Calculated properties

crystal; space group; theory; volume [Å³/atom]
Cu3 Sb1 Sn2; P4/mmm, tetragonal; DFT (LDA); 17.6
SrAuAs; P-6m2; HISS; 24.7
BiGaSe3; P21/m; r2SCAN+rVV10; 28.2
Al1 Nb1; Cmcm, orthorhombic; DFT (r2SCAN); 16.9
Al3 In1 N3 Sb1; Cm, monoclinic; DFT (r2SCAN); 16.2
CaSeO4 (calcium selenate); I41/a, tetragonal; DFT (PBEsol); 12.3
chromium gallium carbide MAX phase; -; optPBE-vdW; 11.2
P2 Sr1; P21/c, monoclinic; DFT (r2SCAN); 24.5
H5 Se1; Cm, monoclinic; r2SCAN+rVV10; 12.4
MgCdHgS3; C2221; hybrid DFT (HSE06); 24.7
NbRu2; I4/mmm; PET-OMat-S (machine-learned potential); 15.4
Al1 As1 Ga3 P3; Amm2, orthorhombic; r2SCAN+D3(BJ); 20.6